Calculated properties

PET-OMat-S+D3(BJ) (machine-learned potential) run on Bi1 Br6 Rh1 in C2, two-dimensional structure, 3 layers thick finished: energy of cleavage = 0.2 J/m^2
rVV10 run on Li2ReBr6 in P-31m, sheet, 2 layers (remark: not the ground state) finished: energy of cleavage = 0.3 J/m^2
rev-vdW-DF2 run on H1 Hg1 I1 in P1, two-dimensional structure, layer count 1 finished: energy of cleavage = 0.1 J/m^2
r²SCAN+D3(BJ)+SOC run on Pt2S3Se in Cm, sheet, 1 layer finished: energy of cleavage = 0.4 J/m^2
r²SCAN+D3(BJ) run on Re1 S6 Ta1 W1 in Cm, two-dimensional structure, 2 layers thick finished: energy of cleavage = 0.5 J/m^2
rVV10 run on NaH3O2 in Pbca, sheet, 1 layer finished: energy of cleavage = 0.4 J/m^2
PET-MAD-S 1.6+D3(BJ) (machine-learned potential) run on TeAsCl in P3m1, sheet, 3 layers finished: energy of cleavage = 0.5 J/m^2
CHGNet 0.3.0+D3(BJ) (machine-learned potential) run on Cr1 I3 in R-3, two-dimensional structure, 2 layers thick finished: energy of cleavage = 0.3 J/m^2
r²SCAN+D4 run on Bi1 Sb1 Se1 Te2 in R-3m, two-dimensional structure, 3 layers thick finished: energy of cleavage = 0.3 J/m^2
r²SCAN+D3(BJ) run on Ca1 P1 S3 in R-3, two-dimensional structure, 4 layers thick finished: energy of cleavage = 0.3 J/m^2
r²SCAN+D3(BJ) run on Se1 Te1 W1 in C2/m, two-dimensional structure, 4 layers thick finished: energy of cleavage = 0.4 J/m^2
rev-vdW-DF2 run on Cd1 Cl2 in R-3m, two-dimensional structure, layer count 1 finished: energy of cleavage = 0.2 J/m^2
HSE06+D3 run on H1 Se2 Y1 in P21/m, two-dimensional structure, 2 layers thick finished: energy of cleavage = 0.2 J/m^2
MACE-MPA-0+D3(BJ) (machine-learned potential) run on W3Mo2S5Se5 in Cm, sheet, 2 layers finished: energy of cleavage = 0.5 J/m^2
rVV10 run on Hf2 Se2 Te4 Ti1 in C2/m, two-dimensional structure, 2 layers thick finished: energy of cleavage = 0.4 J/m^2
r²SCAN+D3(BJ) run on Ca1 F12 Sb2 in C2, two-dimensional structure, layer count 1 finished: energy of cleavage = 0.2 J/m^2